With r2SCAN+rVV10, we obtain for AcSI (R$\bar{3}$m, #166) (for T = 300 K) a median mean free path of heat carriers of 31 nm, a median heat-carrier speed of 1.4 km s⁻¹ and a median relaxation time of heat-carrying phonons of 21 ps. With r2SCAN+rVV10, we obtain for Cmce Ga(111) on Fm-3m PbS(110) a shortest film–substrate distance of 2.33 Å.